First-principles data

Mg2FeIr4Ge3 (P-4m2, tetragonal) was studied in r2SCAN, where its unit-cell volume (Z = 1) equals 167.8 Å³ and its volume per atom equals 16.78 Å³.